Task: estimate the r2SCAN result for hexagonal Cs1 Se4 Tl1 Y2 in P6̄m2, hexagonal.
Answer: cell volume V (8 atoms) 246.6 Å³

Task: estimate the HSE06+D3 result for TaOBr3 in Aem2.
Answer: unit cell volume 718.7 Å³, number of atoms in the cell 20 and volume per atom 35.93 Å³

Task: estimate the r2SCAN+U result for NaFe(TeO3)2 in Pbca.
Answer: unit cell volume (80 atoms) 1111 Å³ and volume per atom 13.89 Å³

Q: What does r2SCAN give for tetragonal lithium orthothiostannate (Li₄SnS₄) in I4₁/a, tetragonal?
A: The unit cell volume (Z = 4) is 695.2 Å³ and the volume per atom is 19.31 Å³.

Task: estimate the HSE06 result for cubic Ba1 La1 Na1 O6 W1 in F4̄3m, cubic.
Answer: cell volume V (Z = 4) 623.7 Å³ and volume per atom 15.59 Å³

Task: estimate the WC result for tetragonal B1 C2 Sc2 in I4/mmm, tetragonal.
Answer: conventional cell volume (10 atoms) 115.6 Å³

Q: What does HSEsol give for Cs4Sb2I3Cl9 in Amm2?
A: The unit-cell volume is 1282 Å³ and the number of formula units Z is 2.

Task: estimate the HSE06+D3 result for orthorhombic As1 K1 Zn1 in Pnma, orthorhombic.
Answer: volume of the unit cell 250.9 Å³, number of atoms in the cell 12 and volume per atom 20.91 Å³

Q: What does PBEsol+D3(BJ) give for tetragonal Ba1 Li2 Se2 in I4/mmm, tetragonal?
A: The volume of the conventional unit cell (10 atoms) is 213.9 Å³ and the volume per atom is 21.39 Å³.

Task: estimate the PET-OMat-S (machine-learned potential) result for AlGa2As3 in P3m1.
Answer: volume of the conventional unit cell (Z = 1) 142.3 Å³

Task: estimate the MACE-MPA-0 (machine-learned potential) result for MnP-type ruthenium arsenide (remark: doubtful: it relaxed to a cell whose proportions differ from the given one's by over 8%).
Answer: unit cell volume (Z = 4) 125.1 Å³

Task: estimate the SG4 result for orthorhombic ordered HfSn₀.₅Ge₀.₅O₄ in Cmmm, orthorhombic.
Answer: unit cell volume (24 atoms) 278.0 Å³

Task: estimate the PET-OMat-S+D3(BJ) (machine-learned potential) result for monoclinic Pt1 S4 Sn1 in C2/m, monoclinic.
Answer: unit cell volume 497.9 Å³ and number of formula units Z 4

Task: estimate the r2SCAN result for Sr2Mg17 in R-3m.
Answer: cell volume V (hexagonal axes) 1468 Å³, number of formula units Z 3 and volume per atom 25.75 Å³

Task: estimate the MACE-MPA-0 (machine-learned potential) result for orthorhombic Ge2 Hf1 O8 Sn1 in Imm2, orthorhombic.
Answer: unit-cell volume (24 atoms) 269.0 Å³

Task: estimate the r2SCAN result for tetragonal Bi1 Ge1 Sb1 Te4 in I4̄m2, tetragonal.
Answer: cell volume V (Z = 2) 460.6 Å³

Q: What does LDA give for cubic Mg3 Se4 Zn1 in P4̄3m, cubic?
A: The conventional cell volume is 194.6 Å³ and the number of formula units Z is 1.

Q: What does SevenNet-l3i5 (machine-learned potential) give for tetragonal In1 Mn2 Na1 S4 in I4̄2m, tetragonal?
A: The conventional cell volume is 390.3 Å³ and the number of formula units Z is 2.

Task: estimate the PBEsol result for orthorhombic ordered Ga₀.₂Al₀.₈P₀.₂Sb₀.₈ in Imm2, orthorhombic.
Answer: conventional cell volume (20 atoms) 542.3 Å³ and volume per atom 27.12 Å³

Task: estimate the PBE result for rhombohedral ordered Sc₀.₆In₀.₂Al₀.₂N in R3m, rhombohedral.
Answer: cell volume V (hexagonal axes) 335.8 Å³ and number of atoms in the cell 30

Q: What does r2SCAN give for tetragonal Co1 O4 Ta1 in I4₁md, tetragonal?
A: The cell volume is 245.5 Å³ and the number of atoms in the cell is 24.

Task: estimate the r2SCAN-L result for tetragonal iron trigallide (FeGa₃) in P4₂/mnm, tetragonal.
Answer: volume of the unit cell (Z = 4) 253.4 Å³

Q: What does HISS give for MgY2Au in P4/mmm?
A: The unit cell volume (Z = 1) is 100.7 Å³ and the volume per atom is 25.18 Å³.

Q: What does SevenNet-l3i5 (machine-learned potential) give for orthorhombic ordered Ca₀.₅Sr₀.₅RuO₃ in Imm2, orthorhombic?
A: The cell volume V is 244.6 Å³, the number of atoms in the cell is 20 and the volume per atom is 12.23 Å³.